Sc-Ag-Zn compound ScAg2Zn10 (Fmmm) by r2SCAN -> ρλ figure of merit along the worst transport axis 12.0 ×10⁻¹⁶ Ω m²
Ni-Au-Al compound Ni5AuAl4 (P4/mmm) by r2SCAN -> ρλ figure of merit along the worst transport axis 10.0 ×10⁻¹⁶ Ω m²